Calculated properties

Formula & Symmetry & Case & Method & Remark & Result \\
\hline
CaRu₂SiP & #107 & - & r2SCAN & - & calculated E_gap 0.00 eV \\
Ba2V3HP6O22 & P-1 & - & r²SCAN+U & - & calculated E_gap 1.51 eV \\
Sc₃PtGaAl₂Ge₂ & #38 & - & r2SCAN & - & distance between the nearest platinum and aluminum atoms 2.56 Å; distance between the nearest aluminum and germanium atoms 2.58 Å; distance between the nearest gallium and germanium atoms 2.62 Å; distance between the nearest scandium and platinum atoms 2.77 Å \\
niobium trisulphide-I & - & (10-2) surface, outermost layer S, subsurface a half layer of S and S & r²SCAN+rVV10 & - & surface relaxation Δz of the outer S atoms (relative to the slab center, outward positive) 0.04 Å \\
SbSe₂ & #12 & - & HSE06+D3 & - & aa component of the lattice thermal conductivity tensor at 300 K (phonon Boltzmann equation, DFT-HSE06) 1.19 W/(m K); lattice thermal conductivity along the b axis at 300 K from the Boltzmann transport equation with HSE06 2.38 W/(m K); HSE06 κph(300 K) along the crystallographic c axis from the Peierls–Boltzmann equation 0.74 W/(m K); four-phonon scattering rate normalized to the total rate for heat-carrying phonons at 300 K (BTE at the HSE06 level) 13.0 %; phonon thermal conductivity in the direction of highest conductivity at 300 K from HSE06 Boltzmann transport calculations 2.38 W/(m K); κ-weighted median phonon MFP (HSE06, BTE, 300 K) 11.4 nm \\
lithium niobium fluoride Li₂NbF₆ & #162 & - & r2SCAN & - & Pugh's ratio B/G 2.03; longitudinal sound velocity vL 5.30 km/s; transverse speed of sound 2.89 km/s; Debye velocity 3.23 km/s; Debye temperature θD 435 K; minimal lattice thermal conductivity (k_min) 1.3 W/(m K) \\
Sb2Te3 & C2/m & Sn on Sb's site, site 4i at 0.02 0 0.29, in the growth that favours it most & r²SCAN+rVV10 with HSE06 band edges & further charges may be stable & defect formation enthalpy with the Fermi energy at midgap 0.57 eV \\
titanium vanadium carbide TiVC₂ & #194 & - & r2SCAN & - & Ti 3d orbital occupancy per atom 2.8; V 3d orbital occupancy per atom 3.8; centre of gravity of the occupied V 3d states with respect to the Fermi energy -3.03 eV; C 2p orbital occupancy per atom 3.3; centre of gravity of the occupied C 2p states with respect to the Fermi energy -3.79 eV \\
Y3BiO7 & Cmcm & - & LDA & - & calculated E_gap 1.27 eV \\
thallium barium bismuth sulfide TlBa₂BiS₅ & #36 & - & r²SCAN+rVV10 & - & electron DOS effective mass 0.24 mₑ; 300 K effective density of conduction-band states NC 3e+18 per cm³; energy separation to the next conduction band 1.09 eV; hole effective mass 1.0 mₑ; mh* (DOS) 1.7 mₑ; effective density of states in the valence band at 300 K 5.6e+19 per cm³ \\
intermetallic MgLaY & - & film, in (100) orientation,, ~8 Å thick & HSE12s+SOC & doubtful: this k-mesh is coarse for a metal & work function φ 3.01 eV \\
Ca₂CuFeO₃Se & #129 & - & r2SCAN & - & electron effective mass m* 14.00 mₑ \\
C₃₂H₃₂N₂O₄S₄ & #2 & - & HSE06 & - & calculated E_gap 1.82 eV \\
intermetallic Pt₂In₃ & #164 & - & r2SCAN & metallic, and in good metals electrons carry most of the heat & electronic thermal conductivity from the Wiedemann–Franz law at 300 K 80 W/(m K); Pugh's ratio B/G 2.72; longitudinal sound velocity vL 3.97 km/s; transverse speed of sound 1.97 km/s; Debye velocity 2.21 km/s; Debye temperature θD 242 K; minimal lattice thermal conductivity (k_min) 0.59 W/(m K) \\
scandium zirconium ruthenium silicide Sc₂ZrRu₃Si₃ & #38 & - & PET-MAD-S 1.6 (machine-learned potential) & without LO-TO splitting & maximum zone-center phonon frequency (no LO-TO splitting) 376 cm⁻¹ \\
CsB3O5 & P212121 & - & r2SCAN & - & incompressibility 30 GPa \\